First-principles data

Calculations on BaLaVO4 in I4mm with PBE+U yield a cell volume V (Z = 2) of 206.9 Å³.
With DFT (PBEsol), we obtain for trigonal ZnGeF6 in P-31c a unit-cell volume (Z = 2) of 186.2 Å³.
Calculations on monoclinic AlInTeS2 in Cm with r2SCAN+rVV10 yield a volume of the conventional unit cell of 527.3 Å³ and a number of atoms in the cell of 20.
Calculations on CaBaO4 in P21/c with r2SCAN+D4 yield a unit cell volume of 179.9 Å³ and a number of formula units Z of 2.
Calculations on tetragonal ZrSiS in P4/nmm with HSEsol yield a unit cell volume (6 atoms) of 98.94 Å³ and a volume per atom of 16.49 Å³.
With WC, we obtain for orthorhombic Zr2SrCaO6 in Cmmm a volume of the unit cell of 268.5 Å³ and a number of formula units Z of 2.
Calculations on Tl2NbBr4I2 in I4/mmm with SOGGA yield a unit cell volume of 564.3 Å³ and a number of atoms in the cell of 18.
With DFT (r2SCAN), we obtain for orthorhombic AlZn7PrNa in Pmm2 a conventional cell volume (10 atoms) of 188.0 Å³ and a volume per atom of 18.80 Å³.
Calculations on trigonal Mg3N2 in P-3m1 with DFT (r2SCAN) yield a unit cell volume of 57.15 Å³, a number of atoms in the cell of 5 and a volume per atom of 11.43 Å³.
With hybrid DFT (HSE06), we obtain for tetragonal GaFeCo2 in P4/mmm a cell volume (Z = 1) of 48.12 Å³.
Calculations on orthorhombic BiAg3 in Pmmn with MACE-MPA-0 (machine-learned potential) yield a unit cell volume (Z = 2) of 171.6 Å³.
Calculations on BaMg4Sn3 in P4/mmm with DFT (r2SCAN) yield a volume of the unit cell of 224.3 Å³ and a number of formula units Z of 1.